Compound & Symmetry & Theory & Width of the hyperbolic range of photon energy [eV] & Chroma C* & Lightness L* & Redness a* & Yellowness b* & Least plasma energy over polarisations [eV] \\
\hline
monoclinic Ti$_{5}$Ru & No. 12 & r2SCAN & 0.00 & 1 & 80 & -1 & 0.0 & 2.81 \\
tetragonal PaHfCo$_{2}$ & No. 139 & r2SCAN & 0.00 & 1 & 81.1 & 0.00 & 1 & 2.45 \\